Calculated properties

| formula | symmetry | case | functional | remark | result |
|---|---|---|---|---|---|
| Y3Au3Sb4 | I-43d | - | r2SCAN meta-GGA | signs depend on the cell's orientation | r41 -1.69 pm/V |
| tetragonal LaCuOSe (lanthanum copper oxyselenide) | P4/nmm, tetragonal | (100) surface plane, LaCuOSe-terminated, with LaCuOSe beneath | r2SCAN meta-GGA | - | isotropic surface stress f (tensile positive) 0.2 N/m |
| LaPtAuGa2 | P4/nmm | - | PBEsol + spin-orbit coupling | - | Eliashberg coupling constant λ 0.73; proportion of the total e-ph coupling strength λ carried by the three lowest-lying branches 33 %; superconducting transition temperature 2.4 K; anisotropic Tc 2.4 K; Tc^McMillan 2.6 K; Allen-Dynes superconducting critical temperature 2.7 K |
| monoclinic Sr2Cu2ZrS5(31-1) surface | C2/m, monoclinic | Cu-terminated, with SrS beneath, from the bulk band edges | HSE06 hybrid DFT | - | surface ionization energy 4.48 eV |
| orthorhombic CaGa2O4 (monocalcium gallate) | Pna2_1, orthorhombic | magnesium substituting for gallium, Wyckoff site 4a, x = 0.15, y = 0.24, z = 0.35 | HSE06 hybrid DFT | - | (0/+2) level relative to the valence band maximum 0.87 eV; (0/+2) level's depth below the conduction band minimum 4.00 eV; (-1/0) level relative to the valence band maximum 1.26 eV; (-1/0) level's depth below the conduction band minimum 3.60 eV |
| Pb2Pa2O7 | Fd-3m | - | r2SCAN meta-GGA | - | calculated density 8.78 g/cc; E_compound − E_competing phases 76 meV/atom; cohesive energy per atom 6.31 eV atom⁻¹ |
| monoclinic K2EuSi4O10F | P2_1/m, monoclinic | - | r²SCAN shifted to the HSE06 gap | - | optical absorption edge at 1 μm⁻¹ (direct transitions only) 4.30 eV; calculated absorption onset energy minus bandgap 0.08 eV; optical absorption edge at 10 μm⁻¹ (direct transitions only) 9.98 eV; direct optical absorption coefficient α at λ = 589 nm 0.00 per μm; η_max of an ideal 0.5 μm thick solar cell (direct transitions only) 0.0 % |
| tetragonal ZnIn2SnP4 | I-42m, tetragonal | - | r²SCAN + spin-orbit coupling | - | undoped Seebeck coefficient at 600 K in the density-of-states scattering model -865 μV/K; undoped Seebeck coefficient at 900 K in the density-of-states scattering model -564 μV/K |
| orthorhombic V2Mn | Cmcm, orthorhombic | - | r2SCAN meta-GGA | - | ΔHf -0.14 eV atom⁻¹ |
| rutile titanium(IV) oxide | - | fluorine substituting for oxygen | r²SCAN with HSE06 band edges | further charges may be stable | (0/+1) level relative to the valence band maximum 3.20 eV; (0/+1) level's depth below the conduction band minimum 0.18 eV |
| hexagonal VFeCo6 | P-6m2, hexagonal | - | r2SCAN meta-GGA | doubtful | volume per atom 11.0 Å³/atom |
| trigonal MnCm6Si2S14 | P3, trigonal | - | r2SCAN meta-GGA | - | hull distance 0.0 meV/atom; cohesive energy per atom 5.15 eV atom⁻¹; calculated density 6.79 g/cc; total magnetization 0.00 μB per formula unit; E_form (SOC) -1.799 eV atom⁻¹ |
| hexagonal TaRhPt | P6_3/mmc, hexagonal | - | HSE06 hybrid DFT | - | frequency of the lowest Γ-point optical mode (negative values denote imaginary frequencies) 76.71 1/cm |
| Mg2SeS | P3m1 | temperature: 300 | Boltzmann equation in PET-MAD, on a structure that the potential relaxed and DFT didn't | - | average lattice thermal conductivity at 300 K from the Boltzmann transport equation with a machine-learned potential 19.62 W/m-K; largest eigenvalue of the κl tensor at 300 K (MLIP + BTE) 21.67 W/m-K; lowest principal lattice thermal conductivity (LTC) at 300 K from a phonon BTE calculation with a machine learning potential (MLP) 15.53 W/m-K; max/min LTC anisotropy at 300 K (MLIP-BTE) 1.40; isotropic average of κl at 300 K in the absence of isotopic disorder (MLFF-based Boltzmann transport calculation) 21.01 W/m-K; mean frequency-normalised phonon linewidth at 300 K from MLIP-based Boltzmann transport 0.71 % |
| rhombohedral Li6SrMg4Si2Te2Se2 | R-3m, rhombohedral | - | r2SCAN meta-GGA | - | modulus of rigidity 30 GPa; E 73 GPa |
| orthorhombic ZrPdIn2(001) surface | Cmcm, orthorhombic | 6.9 Å slab | HISS | - | calculated E_gap 0.00 eV |
| orthorhombic TbFe(CN)6·4H2O | Cmcm, orthorhombic | - | r²SCAN+rVV10 | - | average net Bader charge per Tb atom 2.32 e; average net Bader charge per Fe atom 1.22 e; average net Bader charge per C atom 0.88 e; average net Bader charge per O atom -1.25 e; average net Bader charge per N atom -1.48 e; average net Bader charge per H atom 0.63 e |
| tetragonal CuAg4Zn4 | I4/mmm, tetragonal | - | r2SCAN meta-GGA | - | calculated E_gap 0.00 eV |
| orthorhombic La3Ni3Zn | Cmcm, orthorhombic | dilute Si dopant | r2SCAN meta-GGA | it replaces Zn | solution energy E_sol at solute saturation 0.22 eV; volume difference relative to the pure host -2.4 Å³ per solute atom |
| monoclinic Ag3Sb3O6(PO4)2 | P2_1/c, monoclinic | - | r2SCAN meta-GGA | - | per-atom electron population of the occupied Ag(4d) states 9.9; occupied Ag 4d band center relative to the valence band maximum -1.07 eV; per-atom electron population of the occupied Sb(5s) states 0.7; occupied Sb 5s band center relative to the valence band maximum -9.81 eV; per-atom electron population of the occupied Sb(5p) states 1.1; occupied Sb 5p band center relative to the valence band maximum -6.46 eV |
| rhombohedral Sc2Fe3Ir | R-3m, rhombohedral | parallel magnetic moments | GGA-PBEsol | - | N(E) within ~0.2 eV of EF 0.965 states/eV per atom; spin polarisation near the Fermi level -3.72 %; maximum local spin moment 1.709 Bohr magnetons |
| cubic MgNi2Zn | Fm-3m, cubic | - | r2SCAN meta-GGA | - | magnetic moment per atom 0.09 μ_B/atom |
| tetragonal Ba2Zn3As2O2 | I4/mmm, tetragonal | - | HSE06 + spin-orbit coupling | - | intrinsic Seebeck coefficient at 600 K -355 μV/K; intrinsic Seebeck coefficient at 900 K -261 μV/K |
| orthorhombic Pb2NpO5 | Immm, orthorhombic | - | r2SCAN meta-GGA | - | magnetic moment per atom 0.00 μ_B/atom |